crystal & space group & theory & remark & total spin moment [μB/formula unit] \\
\hline
RbVOI4 & C2/m, monoclinic & r2SCAN+D3(BJ) & another spin order may be lower & 1.12 \\